Simulation summary

monoclinic BaMnSe2 [P2_1/c] / r2SCAN+rVV10 / vibrational entropy (50 K): 27.6 J/(mol K) / vibrational entropy (100 K): 70.0 J/(mol K) / vibrational entropy (200 K): 128.8 J/(mol K) / vibrational entropy (298 K): 166.8 J/(mol K) / vibrational entropy (600 K): 235.2 J/(mol K) / vibrational entropy (1000 K): 285.6 J/(mol K)
rhombohedral KBiTe2 [R-3m] / r2SCAN+rVV10 / vibrational entropy (50 K): 40.4 J/(mol K) / vibrational entropy (100 K): 92.4 J/(mol K) / vibrational entropy (200 K): 156.4 J/(mol K) / vibrational entropy (298 K): 195.2 J/(mol K) / vibrational entropy (600 K): 264.4 J/(mol K) / vibrational entropy (1000 K): 315.2 J/(mol K)